Calculated properties

compound & symmetry & functional & total magnetic moment [μB per formula unit] \\
\hline
Co1 O4 Sn1 & Pbcn & r2SCAN+U+rVV10 & 0.00 \\
Zn11SiSb9As & P1 & r2SCAN & 0.00 \\